When tetragonal Pd3Ti5 (space group P4/mmm, no. 123) is calculated with SevenNet-0 (machine-learned potential) (remark: doubtful: it relaxed to a cell whose proportions differ from the given one's by over 8%), the cell volume is 129.2 Å³, the number of formula units Z is 1 and the volume per atom is 16.15 Å³. We ran PET-OMat-S (machine-learned potential) on rhombohedral AlNiSr2 (space group R3m, no. 160) and found that its unit cell volume (hexagonal axes) is 395.0 Å³ and its number of formula units Z is 3. We ran r2SCAN+rVV10 on MgMoO4 (space group C2/c) and found that its cell volume is 278.9 Å³ and its number of formula units Z is 4. We ran PBE on rhombohedral NbVLi2O6 (space group R3, no. 146) and found that its unit cell volume (hexagonal axes) is 311.0 Å³, its number of formula units Z is 3 and its volume per atom is 10.37 Å³. When hexagonal RbGe2AsBr2 (space group P-6m2, no. 187) is calculated with PBEsol, the cell volume (6 atoms) is 163.3 Å³. When TiWB4 (space group P6/mmm) is calculated with r2SCAN, the conventional cell volume is 51.42 Å³ and the number of atoms in the cell is 6. When tetragonal Mn2HgO4 (space group I41/a, no. 88) is calculated with r2SCAN+U, the unit cell volume (28 atoms) is 343.8 Å³. When orthorhombic Pt2ScLaMg (space group F222, no. 22) is calculated with PET-MAD-S 1.6 (machine-learned potential), the conventional cell volume (20 atoms) is 436.4 Å³ and the volume per atom is 21.82 Å³. When trigonal PtTeSe (space group P3m1, no. 156) is calculated with vdW-DF3-opt2, the unit cell volume is 67.53 Å³, the number of atoms in the cell is 3 and the volume per atom is 22.51 Å³. We ran PET-OMat-S (machine-learned potential) on cubic Ni2Np (space group Fd-3m, no. 227) and found that its conventional cell volume (Z = 8) is 346.2 Å³. When trigonal ZnMg2S3 (space group P-3m1, no. 164) is calculated with PBE, the unit cell volume is 104.7 Å³ and the number of formula units Z is 1. When hexagonal NbNaS2 (space group P63/mmc, no. 194) is calculated with HSEsol, the unit-cell volume is 138.2 Å³, the number of formula units Z is 2 and the volume per atom is 17.27 Å³. We ran SevenNet-0 (machine-learned potential) on monoclinic ordered Zr0.5Ti0.5O2 (space group P2/c, no. 13) and found that its cell volume V (12 atoms) is 131.4 Å³. We ran r2SCAN on tetragonal Pb3CaCl4F4 (space group P4mm, no. 99) and found that its unit cell volume is 235.6 Å³ and its number of atoms in the cell is 12. We ran r2SCAN+SOC on tetragonal Th4N4I3Br (space group I4mm, no. 107) and found that its cell volume V (24 atoms) is 642.0 Å³. We ran r2SCAN on rhombohedral barium manganese tungstate (space group R-3m, no. 166) and found that its volume of the unit cell (hexagonal axes) is 865.8 Å³ and its number of atoms in the cell is 60. We ran r2SCAN on tetragonal NiYBN (space group P4/nmm, no. 129) and found that its unit-cell volume (Z = 2) is 90.72 Å³. We ran PBEsol on tetragonal Ru2VMg (space group P4/mmm, no. 123) and found that its unit cell volume is 55.62 Å³, its number of formula units Z is 1 and its volume per atom is 13.90 Å³. We ran PET-OMat-S (machine-learned potential) on BaSr3Li4Sb4 (space group C2/m) and found that its unit cell volume is 704.4 Å³ and its number of atoms in the cell is 24. When Rb2Ca2Cl5Br (space group Cmmm) is calculated with PET-MAD-S 1.6+D3(BJ) (machine-learned potential), the cell volume is 626.8 Å³, the number of formula units Z is 2 and the volume per atom is 31.34 Å³. We ran PBE on monoclinic Al5Cu3Rh2 (space group Cm, no. 8) and found that its unit cell volume (Z = 2) is 290.2 Å³. We ran optB88-vdW on tetragonal SnPdPt2 (space group P4/mmm, no. 123) and found that its conventional cell volume (4 atoms) is 66.66 Å³. We ran r2SCAN+rVV10 on monoclinic SnSc2O4 (space group P21/c, no. 14) and found that its unit cell volume is 793.5 Å³ and its number of formula units Z is 8. When tetragonal AgInTe2 (space group P-421m, no. 113) is calculated with MACE-MPA-0 (machine-learned potential), the unit cell volume (Z = 2) is 237.4 Å³.